Mg2MnWO6 (space group R3) by r²SCAN+U -> current spin polarization along the optimal direction 0.0 %, maximum altermagnetic splitting ΔE_max 0.00 eV, average AM spin splitting 0.000 eV
RhPt2O6 (space group Pnnm, #58) by DFT (r2SCAN) -> current spin polarization along the optimal direction 0.0 %, maximum altermagnetic splitting ΔE_max 0.00 eV, average AM spin splitting 0.000 eV, stabilization energy of the best altermagnetic state over the best non-altermagnetic state -8.9 meV per magnetic atom